First-principles data

Calculations on CaRhSi2P [No. 107] (element: Rh) with r²SCAN yield a mean screening shift of the Rh 3d5/2 core level of 0.53 eV.